First-principles data

We ran r2SCAN meta-GGA on strontium lanthanum manganese oxide (Sr2LaMn3O7) (Pmmm) (remark: another spin order may be lower) and found that its net magnetic moment is 12.86 μB per formula unit.
We ran HSE06+D3 on α-mercury(II) sulfide and found that its magnetic moment per formula unit is 0.00 μB.
When triclinic cupric tungstate is calculated with r2SCAN+U+rVV10, the M_tot is 0.00 μB per formula unit.
We ran r2SCAN+rVV10 on Cd3Zn2TeSe4 (Imm2) and found that its total magnetic moment per formula unit is 0.00 μB.
When lanthanum zirconium nitride (LaZrN2) (R-3m) is calculated with r2SCAN meta-GGA, the net magnetic moment is 0.00 μB per formula unit.
When AsS2 (C2221) is calculated with r2SCAN+rVV10, the net moment per formula unit is 0.00 μB.
We ran r2SCAN+rVV10 on sodium titanium fluoride (NaTiF5) (P21/m) and found that its total magnetic moment per formula unit is 0.00 Bohr magnetons.
When barium nickel hafnium oxide (Ba6NiHf5O18) (R-3m) is calculated with r2SCAN+rVV10, the magnetic moment is 0.00 μB/formula unit.
When barium magnesium cobalt hydride (BaMg2CoH8) (Pmmm) is calculated with r2SCAN meta-GGA, the net moment per formula unit is 0.00 μB.
When lutetium beryllium sulfide (Lu2BeS4) (Pnma) is calculated with r2SCAN meta-GGA, the M_tot is 0.00 μB per formula unit.
We ran r2SCAN+rVV10 on rubidium dysprosium silver telluride (RbDy2Ag3Te5) (Cmcm) (remark: 4f moments left out) and found that its total magnetic moment per formula unit is 0.00 Bohr magnetons.
We ran r2SCAN meta-GGA on ZrGeP (P4/nmm) and found that its total spin moment is 0.00 μB per formula unit.
When lithium manganese nitride (Li2Mn4N3) (P21/c) is calculated with r2SCAN meta-GGA, the magnetic moment is 0.00 μB per formula unit.
When strontium vanadium tungsten oxide (Sr2VWO6) (Fm-3m) is calculated with r2SCAN meta-GGA, the total magnetic moment is 0.00 μB/formula unit.
We ran r2SCAN+U on potassium cerium plutonium oxide (K2CePuO4) (P2/m) and found that its net magnetic moment is 6.0 μB/formula unit.
We ran r2SCAN meta-GGA on iron scandium oxide (Fe3Sc5O12) (P-6m2) and found that its magnetic moment per formula unit is 0.00 μB.
When NbGeAs (P4/nmm) is calculated with r2SCAN+rVV10, the M_tot is 0.00 μB per formula unit.
When InFeTa2O8 (Cm) is calculated with LAK (remark: another spin order may be lower), the total spin moment is 5.00 μB/formula unit.
We ran r2SCAN+U+rVV10 on nickel tin oxide (Ni3SnO5) (Pm) and found that its magnetic moment is 0.00 μB per formula unit.
We ran DFT (PBEsol) on FePt5Zn4 (P4/mmm) (remark: another spin order may be lower) and found that its magnetic moment per formula unit is 3.49 μB.
We ran DFT (PBEsol) on Sc4Nb4MoC4N5 (P-3m1) and found that its magnetic moment is 0.00 μB per formula unit.
We ran r2SCAN meta-GGA on La4Mn7CoGe4 (R3m) (remark: another spin order may be lower) and found that its total magnetic moment is 12.52 μB per formula unit.
When nickel iridium oxide (Ni2IrO5) (P-1) is calculated with HSE06 hybrid DFT, the net moment is 0.00 μB/formula unit.
When calcium gadolinium cobalt germanide (Ca3Gd2Co17Ge8) (Amm2) is calculated with PBE+U (remark: another spin order may be lower), the total magnetic moment is 3.81 μB per formula unit.